Simulation summary

We ran r2SCAN+SOC on Ta4Mo3Ir (space group Pmmm) and found that its unit-cell volume (8 atoms) is 131.8 Å³ and its volume per atom is 16.47 Å³.
We ran DFT-PBE on orthorhombic Pt2Pd3NiSi3 (space group Amm2, no. 38) and found that its unit cell volume is 254.2 Å³ and its number of atoms in the cell is 18.
When trigonal WRb2F6 (space group P-3m1, no. 164) is calculated with r2SCAN+U, the unit-cell volume is 150.5 Å³ and the number of formula units Z is 1.
When orthorhombic CrMo2WC4 (space group Pmm2, no. 25) is calculated with MACE-MPA-0 (machine-learned potential), the unit cell volume (8 atoms) is 79.21 Å³.
When tetragonal Pd6SbTe2 (space group I4mm, no. 107) is calculated with PET-MAD-S 1.6 (machine-learned potential), the volume of the unit cell (18 atoms) is 345.0 Å³.
We ran DFT-r2SCAN on Rh2NbSn (space group I4/mmm) and found that its unit cell volume is 129.0 Å³ and its number of formula units Z is 2.
We ran SevenNet-l3i5 (machine-learned potential) on trigonal Ga2AlLa3O9 (space group P-3m1, no. 164) and found that its unit cell volume is 175.0 Å³ and its number of formula units Z is 1.
We ran DFT-PBE on orthorhombic Ir2GdB2 (space group Fddd, no. 70) and found that its unit cell volume (40 atoms) is 595.6 Å³.
We ran DFT-r2SCAN on tetragonal CaSeO4 (calcium selenate) (space group I-4, no. 82) and found that its volume of the unit cell is 308.7 Å³ and its number of formula units Z is 2.
When tetragonal AuCuPtTi (space group I-4m2, no. 119) is calculated with SevenNet-l3i5 (machine-learned potential), the unit-cell volume (Z = 2) is 121.7 Å³ and the volume per atom is 15.22 Å³.
When monoclinic Cd2BaK2O4 (space group C2/m, no. 12) is calculated with MS1, the unit cell volume (18 atoms) is 367.2 Å³.
When orthorhombic Hf2O9As2 (space group Cmce, no. 64) is calculated with DFT-r2SCAN, the volume of the conventional unit cell is 735.8 Å³, the number of formula units Z is 4 and the volume per atom is 14.15 Å³.